Task: estimate the r²SCAN result for hexagonal Ir$_2$SrZn$_3$ in P6/mmm.
Answer: unscreened plasma energy of free electrons 4.33 eV, least unscreened plasma energy over polarisations 2.52 eV, lowest plasmon 13.01 eV, plasmonic quality −ε1/ε2 at 633 nm 0.48, sunlight absorbed by an opaque piece 38 % and daylight through a 10 nm film 34 %